{"compound": "La₃PdAl₃Ge₂", "space_group": "P6̄2m, hexagonal", "method": "DFT-r2SCAN", "unscreened intraband plasma energy [eV]": 2.65, "smallest principal value of unscreened ħω_p [eV]": 2.53, "position of the lowest plasmon resonance [eV]": 13.64, "αs (opaque sample) [%]": 46, "visible light transmittance of a 10 nm film [%]": 19, "width of the hyperbolic region [eV]": 0.00}
{"compound": "Mg₃Ni₂RhIn₃", "space_group": "P6̄2m, hexagonal", "method": "DFT-r2SCAN", "unscreened intraband plasma energy [eV]": 4.78, "smallest principal value of unscreened ħω_p [eV]": 4.63, "position of the lowest plasmon resonance [eV]": 12.89, "−ε1/ε2 at 633 nm": 0.31, "αs (opaque sample) [%]": 37, "visible light transmittance of a 10 nm film [%]": 29}
{"compound": "Sc₄SiN₃", "space_group": "P6₃/mmc, hexagonal", "method": "DFT-r2SCAN", "unscreened intraband plasma energy [eV]": 3.32, "smallest principal value of unscreened ħω_p [eV]": 1.49, "position of the lowest plasmon resonance [eV]": 13.54, "−ε1/ε2 at 633 nm": 0.17, "αs (opaque sample) [%]": 51, "visible light transmittance of a 10 nm film [%]": 50}
{"compound": "ScMg₂In", "space_group": "Amm2, orthorhombic", "method": "DFT-r2SCAN", "unscreened intraband plasma energy [eV]": 3.86, "smallest principal value of unscreened ħω_p [eV]": 3.57, "position of the lowest plasmon resonance [eV]": 12.10, "−ε1/ε2 at 633 nm": 0.27, "αs (opaque sample) [%]": 40, "visible light transmittance of a 10 nm film [%]": 24}
{"compound": "Sc₂CrGa₃", "space_group": "P6₃/mmc, hexagonal", "method": "DFT-r2SCAN", "unscreened intraband plasma energy [eV]": 2.18, "smallest principal value of unscreened ħω_p [eV]": 1.98, "position of the lowest plasmon resonance [eV]": 14.89, "αs (opaque sample) [%]": 45, "visible light transmittance of a 10 nm film [%]": 24, "width of the hyperbolic region [eV]": 0.00}
{"compound": "Cu₃Ag₅", "space_group": "P4mm, tetragonal", "method": "DFT-r2SCAN", "unscreened intraband plasma energy [eV]": 8.54, "smallest principal value of unscreened ħω_p [eV]": 8.11, "−ε1/ε2 at 633 nm": 4.6, "αs (opaque sample) [%]": 14, "visible light transmittance of a 10 nm film [%]": 52, "width of the hyperbolic region [eV]": 0.00}
{"compound": "Cu₆TiGeS₈", "space_group": "F4̄3m, cubic", "method": "DFT-r2SCAN", "unscreened intraband plasma energy [eV]": 1.56, "position of the lowest plasmon resonance [eV]": 1.09, "width of the transparency window above the plasmon [eV]": 0.00, "αs (opaque sample) [%]": 68, "visible light transmittance of a 10 nm film [%]": 53, "mean imaginary part of the interband dielectric function from 800 to 2500 nm": 6.2}
{"compound": "NbMo₃Ga₂C₂", "space_group": "P3m1, trigonal", "method": "DFT-r2SCAN", "unscreened intraband plasma energy [eV]": 4.62, "smallest principal value of unscreened ħω_p [eV]": 2.50, "position of the lowest plasmon resonance [eV]": 22.22, "αs (opaque sample) [%]": 43, "visible light transmittance of a 10 nm film [%]": 29, "width of the hyperbolic region [eV]": 0.00}
{"compound": "K₂CrI₄", "space_group": "I4/mmm, tetragonal", "method": "r2SCAN+U+rVV10", "unscreened intraband plasma energy [eV]": 1.70, "smallest principal value of unscreened ħω_p [eV]": 0.27, "position of the lowest plasmon resonance [eV]": 1.23, "width of the transparency window above the plasmon [eV]": 3.43, "αs (opaque sample) [%]": 83, "visible light transmittance of a 10 nm film [%]": 93}
{"compound": "Sc₆MnSb₂", "space_group": "P6̄2m, hexagonal", "method": "DFT-r2SCAN", "unscreened intraband plasma energy [eV]": 1.63, "smallest principal value of unscreened ħω_p [eV]": 1.34, "position of the lowest plasmon resonance [eV]": 14.71, "αs (opaque sample) [%]": 51, "visible light transmittance of a 10 nm film [%]": 37, "width of the hyperbolic region [eV]": 0.00}
{"compound": "SrPtAuBi2", "space_group": "P21/m", "method": "r2SCAN+rVV10", "unscreened intraband plasma energy [eV]": 3.53, "smallest principal value of unscreened ħω_p [eV]": 2.22, "position of the lowest plasmon resonance [eV]": 11.36, "αs (opaque sample) [%]": 44, "visible light transmittance of a 10 nm film [%]": 28, "width of the hyperbolic region [eV]": 0.00}
{"compound": "LaRu₂RhGa₄", "space_group": "R3̄m, rhombohedral", "method": "DFT-r2SCAN", "unscreened intraband plasma energy [eV]": 3.92, "smallest principal value of unscreened ħω_p [eV]": 2.17, "position of the lowest plasmon resonance [eV]": 16.03, "αs (opaque sample) [%]": 45, "visible light transmittance of a 10 nm film [%]": 30, "width of the hyperbolic region [eV]": 0.00}
{"compound": "WRh₂Ir", "space_group": "Ama2, orthorhombic", "method": "DFT-r2SCAN", "unscreened intraband plasma energy [eV]": 4.38, "smallest principal value of unscreened ħω_p [eV]": 4.32, "αs (opaque sample) [%]": 38, "visible light transmittance of a 10 nm film [%]": 8, "width of the hyperbolic region [eV]": 0.00, "mean imaginary part of the interband dielectric function from 800 to 2500 nm": 39}
{"compound": "LaCu₂Zn", "space_group": "R3̄m, rhombohedral", "method": "DFT-r2SCAN", "unscreened intraband plasma energy [eV]": 5.08, "smallest principal value of unscreened ħω_p [eV]": 3.22, "position of the lowest plasmon resonance [eV]": 11.96, "−ε1/ε2 at 633 nm": 0.71, "αs (opaque sample) [%]": 36, "visible light transmittance of a 10 nm film [%]": 35}
{"compound": "La₂AgZn₃Al₄", "space_group": "P4̄m2, tetragonal", "method": "DFT-r2SCAN", "unscreened intraband plasma energy [eV]": 4.51, "smallest principal value of unscreened ħω_p [eV]": 4.07, "position of the lowest plasmon resonance [eV]": 12.88, "−ε1/ε2 at 633 nm": 0.08, "αs (opaque sample) [%]": 40, "visible light transmittance of a 10 nm film [%]": 21}
{"compound": "AuSiTe", "space_group": "C2/m, monoclinic", "method": "r2SCAN+rVV10", "unscreened intraband plasma energy [eV]": 5.33, "smallest principal value of unscreened ħω_p [eV]": 1.96, "position of the lowest plasmon resonance [eV]": 16.73, "αs (opaque sample) [%]": 49, "width of the hyperbolic region [eV]": 1.02}